Formula; Space group; Functional; Result
PdAuZn4; C2/m; DFT (r2SCAN); "energy above hull 101 meV/atom; cohesive energy 2.46 eV/atom; states at Fermi level 0.36 per eV per atom; unenhanced Sommerfeld coefficient 5.10 mJ/(mol K²); density 10.04 g/cm³; formation energy with spin-orbit coupling -0.233 eV/atom"
Au3InSn; P21/m; DFT (r2SCAN); "energy above hull 65 meV/atom; cohesive energy 3.29 eV/atom; states at Fermi level 0.35 per eV per atom; unenhanced Sommerfeld coefficient 4.10 mJ/(mol K²); density 12.83 g/cm³; formation energy with spin-orbit coupling -0.102 eV/atom"
KIrV2O8; C2/m; DFT (r2SCAN); "energy above hull 47 meV/atom; cohesive energy 5.33 eV/atom; states at Fermi level 0.15 per eV per atom; unenhanced Sommerfeld coefficient 4.3 mJ/(mol K²); density 4.08 g/cm³; formation energy with spin-orbit coupling -2.000 eV/atom"
Mg4Ag2Ga; R-3m; DFT (r2SCAN); "energy above hull 81 meV/atom; cohesive energy 2.31 eV/atom; states at Fermi level 0.33 per eV per atom; unenhanced Sommerfeld coefficient 5.39 mJ/(mol K²); density 4.53 g/cm³"